{"formula": "orthorhombic Ge6 Mo1 V2", "sg": "C222", "case": "(0 0 1) surface plane, slab thickness = 13.2 Å", "xc": "PBEsol+DMFT", "γel [mJ/(mol K²)]": 40.239}